{"formula": "AgBi4Rh7SnSe11", "sg": "R3", "xc": "r2SCAN+rVV10", "unit-cell volume (hexagonal axes, Z = 3) [Å³]": 1460}
{"formula": "LaMg2", "sg": "P63/mmc", "xc": "r2SCAN meta-GGA", "conventional cell volume [Å³]": 340.7, "number of atoms in the cell": 12}